Calculated properties

## V8CrMn2 (C2/m)
r2SCAN results
N_3d(E$_F$) of V in states/(eV·V atom): 1.01
N_3d(E$_F$) of Cr in states/(eV·Cr atom): 0.81
N_3d(E$_F$) of Mn in states/(eV·Mn atom): 0.56

## InAl2PAs2 (I-4m2)
PBEsol results
V/N: 23.6 A^3/atom